DFT results

CoGeSi (P63/mmc) | MACE-MPA-0 (machine-learned potential) | volume of the conventional unit cell (Z = 2) 87.48 Å³
AlLaTe3 (C2/m) | r2SCAN+rVV10 | volume of the conventional unit cell (Z = 4) 657.0 Å³ | volume per atom 32.85 Å³
Ba2GaSe4 (P21/c) | RPBE | volume of the conventional unit cell 1875 Å³ | number of atoms in the cell 56
Cl6Fe2Pb (P-31m) | GGA-PBEsol | volume of the conventional unit cell (9 atoms) 211.6 Å³
ScCdNi4 (F-43m) | WC | volume of the conventional unit cell 312.2 Å³ | number of formula units Z 4 | volume per atom 13.01 Å³
Cd4Mg2S3Se3 (P3m1) | MACE-MPA-0 (machine-learned potential) | volume of the conventional unit cell (Z = 1) 326.8 Å³
GeSc2Te4 (I-4m2) | MACE-MPA-0 (machine-learned potential) | volume of the conventional unit cell (Z = 2) 414.7 Å³ | volume per atom 29.62 Å³
InSn (C2/m) | vdW-DF2 | volume of the conventional unit cell (4 atoms) 136.9 Å³
AgCuN (P63/mmc) | GGA-PBE | volume of the conventional unit cell 79.83 Å³ | number of atoms in the cell 6
HfPtSn (F-43m) | vdW-DF3-opt2 | volume of the conventional unit cell (Z = 4) 254.6 Å³ | volume per atom 21.22 Å³
AlB2 (P6/mmm) | mBEEF | volume of the conventional unit cell (3 atoms) 25.39 Å³
Ba3Zr2SnO9 (P-3m1) | rSCAN | volume of the conventional unit cell (15 atoms) 218.2 Å³
CsN2P (Fd-3m) | MACE-MPA-0 (machine-learned potential) | volume of the conventional unit cell (32 atoms) 462.1 Å³
ilmenite-type IrMgO3 | r²SCAN | volume of the conventional unit cell (hexagonal axes, Z = 6) 318.3 Å³
F6NbPb2Sc (Amm2) | r2SCAN+rVV10 | volume of the conventional unit cell 315.6 Å³ | number of formula units Z 2 | volume per atom 15.78 Å³
CdO4Zn3 (P-4m2) | HSE06 | volume of the conventional unit cell (8 atoms) 104.2 Å³ | volume per atom 13.03 Å³
IPTh (R-3m) | rev-vdW-DF2 | volume of the conventional unit cell (hexagonal axes, Z = 6) 612.7 Å³
zinc-blende BP (F-43m) | PET-OMAD-S+D3(BJ) (machine-learned potential) | volume of the conventional unit cell (Z = 4) 90.23 Å³
IrLa2NiRu2 (C2/m) | optPBE-vdW | volume of the conventional unit cell (12 atoms) 225.1 Å³
AlAsPSc (R3m) | r2SCAN+D3(BJ)-ATM | volume of the conventional unit cell (hexagonal axes) 579.7 Å³ | number of atoms in the cell 24
Al2Ba3O8Th (P21) | GGA-PBEsol | volume of the conventional unit cell 424.8 Å³ | number of atoms in the cell 28
Pb4SeTe3 (Pmmm) | r2SCAN0+SOC | volume of the conventional unit cell (8 atoms) 263.4 Å³
BaO4Rb2Zn2 (C2/m) | r²SCAN | volume of the conventional unit cell (Z = 2) 343.8 Å³
AlBiO6Sc2 (P-6m2) | SevenNet-l3i5+D3(BJ) (machine-learned potential) | volume of the conventional unit cell (Z = 1) 128.6 Å³